DFT results

## Li2Pd2PtSN8 in C2/m
DFT (r2SCAN) results
conventional cell volume (Z = 2): 298.1 Å³

## BaScO2I in Cmcm, #63
SevenNet-l3i5+D3(BJ) (machine-learned potential) results
conventional cell volume (Z = 4): 481.9 Å³
volume per atom: 24.10 Å³

## Ca3BAsO3 in P6_3/mmc, #194
r²SCAN+D4 results
conventional cell volume: 267.6 Å³
number of formula units Z: 2

## HfTe2 (hafnium telluride) in P-3m1, #164
PBE+D3(BJ) results
conventional cell volume: 85.66 Å³
number of formula units Z: 1
volume per atom: 28.55 Å³

## KZnAs (potassium zinc arsenide) in P6_3/mmc, #194
r²SCANh results
conventional cell volume (6 atoms): 156.8 Å³

## Sr3GeS4 in R3m, #160
r²SCAN+rVV10 results
conventional cell volume (hexagonal axes, Z = 3): 634.8 Å³

## CaSr3Pd in I4mm
hybrid DFT (HSE06) results
conventional cell volume: 446.3 Å³
number of atoms in the cell: 10

## Hf-Ti-Pd compound Hf3TiPd2 in P4mm, #99
DFT (r2SCAN) results
conventional cell volume: 110.7 Å³
number of formula units Z: 1

## La2CoNiSe6 (lanthanum cobalt nickel selenide) in R-3, #148
DFT (LDA) results
conventional cell volume (hexagonal axes, 30 atoms): 607.6 Å³

## CuAu-type InGaP2
DFT (r2SCAN) results
conventional cell volume (4 atoms): 91.48 Å³

## Li2TlCrF6 (lithium thallium chromium fluoride) in C2/c, #15
r²SCAN+U results
conventional cell volume: 520.4 Å³
number of formula units Z: 4

## FrPtP (francium platinum phosphide) in P2_1/c, #14
r²SCAN+rVV10 results
conventional cell volume: 345.6 Å³
number of atoms in the cell: 12

## BiNb2SbS4 in P-3m1
PET-OMAD-S (machine-learned potential) results
conventional cell volume (8 atoms): 166.1 Å³

## Ca6InGaO2 (calcium indium gallium oxide) in Fm-3m, #225
hybrid DFT (HSE06) results
conventional cell volume: 905.0 Å³
number of atoms in the cell: 40
volume per atom: 22.63 Å³

## Nb-Ir compound NbIr3 in P6_3/mmc, #194
MACE-MPA-0 (machine-learned potential) results
conventional cell volume (8 atoms): 120.8 Å³
volume per atom: 15.11 Å³

## SiC in P3m1, #156
PET-MAD-S 1.6 (machine-learned potential) results
conventional cell volume (10 atoms): 103.5 Å³
volume per atom: 10.35 Å³

## Cd-Cu compound Cd2Cu in I4/mmm, #139
TM results
conventional cell volume (6 atoms): 102.0 Å³

## LiMnP (lithium manganese phosphide) in P4_222, #93
DFT (r2SCAN) results
conventional cell volume: 193.0 Å³
number of atoms in the cell: 12
volume per atom: 16.08 Å³

## Ba2ZrTiO6 in Fm-3m
DFT (r2SCAN) results
conventional cell volume: 549.5 Å³
number of atoms in the cell: 40

## Co-Pt-Al compound Co2PtAl3 in P2/m, #10
PET-OMat-S (machine-learned potential) results
conventional cell volume: 76.50 Å³
number of formula units Z: 1

## Co-In compound CoIn6 in P4/mmm, #123
DFT (r2SCAN) results
conventional cell volume (Z = 1): 161.7 Å³

## Li2MnP2 (lithium manganese phosphide) in I-42d, #122
DFT (r2SCAN) results
conventional cell volume (Z = 4): 367.6 Å³

## MnTi2SnO6 (manganese titanium tin oxide) in R3, #146
DFT-PBEsol results
conventional cell volume (hexagonal axes): 347.9 Å³
number of formula units Z: 3
volume per atom: 11.60 Å³

## B2 InPd
PET-OMAD-S (machine-learned potential) results
conventional cell volume (2 atoms): 34.26 Å³